Simulation summary

crystal, symmetry, system, theory, remark, result
PaKRbBr6, P-31c, -, r2SCAN+rVV10, -, K quadrupolar coupling magnitude 0.967 MHz; highest nuclear quadrupole resonance frequency of potassium 0.484 MHz; principal component of the electric field gradient at the bromine site 7.90 ×10²¹ V/m²; EFG asymmetry parameter η at the Br site 0.39; Br quadrupolar coupling magnitude 59.0 MHz; highest nuclear quadrupole resonance frequency of bromine 30.2 MHz
MnPbCl5, C2/c, -, r2SCAN+U+rVV10, -, ΔE_hull 49 meV/atom; density ρ 3.95 g/cm^3; spin-orbit-corrected formation energy per atom -1.217 eV/atom
BiY4Sb3, Cmmm, -, SCAN+rVV10, -, average DOS within approximately ±0.2 eV of the Fermi level 0.123 states/eV per atom
Cr5UP3, P21/m, "(001) surface, top layer 2 Cr, then P", r2SCAN, -, electron work function 3.38 eV
YRhAu2, P4/mmm, -, r2SCAN, -, modulus of elasticity in shear 47.1 GPa; modulus of elasticity in tension 127 GPa; negative ratio of transverse to axial strain 0.35; density ρ 13.4 g/cm^3; bulk modulus B 142 GPa; A^U 1.5
Sn2MgO5, Cmcm, magnesium vacancy (VMg), r2SCAN with HSE06 band edges, -, (+/0) level relative to the valence band maximum 1.57 eV; (+/0) level's depth below the conduction band minimum 2.03 eV; (−/2−) level relative to the valence band maximum 2.63 eV; (−/2−) level's depth below the conduction band minimum 0.97 eV
SnMgAg2Se4, I-4, free holes, HSE06 with spin–orbit coupling, -, Seebeck coefficient α for a doping density of 1e+18/cm³ at 300 K 458 uV/K; Seebeck coefficient α for a doping density of 1e+19/cm³ at 300 K 271 uV/K; Seebeck coefficient α for a doping density of 1e+20/cm³ at 300 K 135 uV/K; Seebeck coefficient α for a doping density of 1e+21/cm³ at 300 K 56 uV/K
Cu43B30Ni16Zr11 glass, -, -, r2SCAN, a learned potential made the glass; this method failed its lab check, κ_total(600 K) 9.47 W/(m·K)
Al4RuCo3, P4/mmm, -, r2SCAN, -, unscreened intraband plasma energy 4.07 eV; solar absorptance of an opaque sample 45 %; fraction of daylight transmitted by a 10-nm-thick film 31 %; average imaginary part of the interband relative permittivity (800–2500 nm) 28
MnCoN2, I-42d, -, r2SCAN, -, reflectance (λ = 450 nm) 51 %; reflectance (λ = 550 nm) 51 %; reflectance (λ = 633 nm) 53 %; reflectance (λ = 650 nm) 54 %
ZnAg2O4, I41/a, -, r2SCAN shifted to the HSE06 gap, -, refractive index n (λ → ∞) 2.93; electronic dielectric constant 8.57; optical constant n at 589 nm 3.48; long-wavelength birefringence 0.237; optical anisotropy Δn (589 nm) 0.122; direct absorption onset at α = 1 μm⁻¹ 2.27 eV
TaSi2/GaAs(001) Schottky junction, -, -, r2SCAN, -, interfacial energy 1.66 J/m²
AgCuAl2S4, I-42m, holes, r2SCAN with spin–orbit coupling, -, Seebeck coefficient α for a doping density of 1e+18/cm³ at 300 K 598 uV/K; Seebeck coefficient α for a doping density of 1e+19/cm³ at 300 K 402 uV/K; Seebeck coefficient α for a doping density of 1e+20/cm³ at 300 K 221 uV/K; Seebeck coefficient α for a doping density of 1e+21/cm³ at 300 K 95 uV/K
CoMn3As2, P-4m2, -, r2SCAN, "metallic, and in good metals electrons carry most of the heat", Pugh ratio (K/G) 1.95; v_l 4.76 km s⁻¹; transverse acoustic velocity 2.63 km s⁻¹; v_m 2.93 km s⁻¹; Θ_D 354 K; minimal lattice thermal conductivity (k_min) 0.92 W/(m·K)
NbCe3O7, Cmcm, -, r2SCAN+U, -, electron effective mass along c 0.73 m0; electron effective mass along b 2.1 m0; m_e*[100] 3.8 m0
YBaON, Pca21, -, r2SCAN, -, N 2p PDOS per atom integrated over occupied states 4.3; DOS-weighted average of E − E_VBM over occupied N 2p states -0.76 eV